DFT results

HISS predicts that Ti2Nb2Ru (R-3m, No. 166) (remark: doubtful: the cell and its end members may not have kept one structure) has an alloy formation enthalpy from the R-3m parent compounds Ti4Ru and Nb4Ru of 90.59 meV/atom.